{"formula": "Nb0.38Re0.62 (I-43m, α-Mn type)", "source": "lab-measured", "Sommerfeld coefficient [mJ/(mol K²)]": 2.35}
{"formula": "ThS (fit below 4.2 K, corrected to stoichiometric ThS)", "source": "lab-measured", "Sommerfeld coefficient [mJ/(mol K²)]": 3.7}
{"formula": "CeB6 (linear term below 0.5 K, in antiferromagnetic state)", "source": "lab-measured", "Sommerfeld coefficient [mJ/(mol K²)]": 300.3}
{"formula": "CeIrIn5 (P4/mmm, HoCoGa5 type)", "source": "lab-measured", "Sommerfeld coefficient [mJ/(mol K²)]": 700}
{"formula": "YbFe4Sb12 (filled skutterudite, approximate, high-pressure synthesized, over 99% Yb filling)", "source": "lab-measured", "Sommerfeld coefficient [mJ/(mol K²)]": 100}
{"formula": "PuRhGa5", "source": "lab-measured", "Sommerfeld coefficient [mJ/(mol K²)]": 95.2}
{"formula": "CeSi1.90 (from paramagnon fit)", "source": "lab-measured", "Sommerfeld coefficient [mJ/(mol K²)]": 184.61}
{"formula": "CeRh2Si2 (magnetically ordered state)", "source": "lab-measured", "Sommerfeld coefficient [mJ/(mol K²)]": 21}
{"formula": "Mo (bcc)", "source": "lab-measured", "Sommerfeld coefficient [mJ/(mol K²)]": 2}
{"formula": "V2Ga5 (P4/mbm, tetragonal)", "source": "lab-measured", "Sommerfeld coefficient [mJ/(mol K²)]": 16.73}
{"formula": "Yb4As3 (R3c, trigonal charge-ordered, approximate, low-temperature semimetal)", "source": "lab-measured", "Sommerfeld coefficient [mJ/(mol K²)]": 200.2}
{"formula": "Mn3Sn (fit over 2-15 K)", "source": "lab-measured", "Sommerfeld coefficient [mJ/(mol K²)]": 32.48}
{"formula": "Nb0.6Ir0.4", "source": "lab-measured", "Sommerfeld coefficient [mJ/(mol K²)]": 2.985}
{"formula": "Ti0.92Mo0.05Al0.03 (as-quenched)", "source": "lab-measured", "Sommerfeld coefficient [mJ/(mol K²)]": 4.81}
{"formula": "Dy", "source": "lab-measured", "Sommerfeld coefficient [mJ/(mol K²)]": 4.5}
{"formula": "Li0.9Mo6O17", "source": "lab-measured", "Sommerfeld coefficient [mJ/(mol K²)]": 6}
{"formula": "Ga", "source": "lab-measured", "Sommerfeld coefficient [mJ/(mol K²)]": 0.64}
{"formula": "Re0.30Os0.70 (P63/mmc, A3 (hcp))", "source": "lab-measured", "Sommerfeld coefficient [mJ/(mol K²)]": 1.86}
{"formula": "K (0.25 to 1.35 K)", "source": "lab-measured", "Sommerfeld coefficient [mJ/(mol K²)]": 2.08}
{"formula": "CeRuSiH", "source": "lab-measured", "Sommerfeld coefficient [mJ/(mol K²)]": 26}
{"formula": "CeSn3 (zero field, at 0 K)", "source": "lab-measured", "Sommerfeld coefficient [mJ/(mol K²)]": 75}
{"formula": "YbBiPt (heavy fermion, approximate, low temperature)", "source": "lab-measured", "Sommerfeld coefficient [mJ/(mol K²)]": 8100}
{"formula": "W (Im-3m, A2)", "source": "lab-measured", "Sommerfeld coefficient [mJ/(mol K²)]": 0.9}
{"formula": "YNi4.5Al0.5 (polycrystal, Haucke compound)", "source": "lab-measured", "Sommerfeld coefficient [mJ/(mol K²)]": 26.88}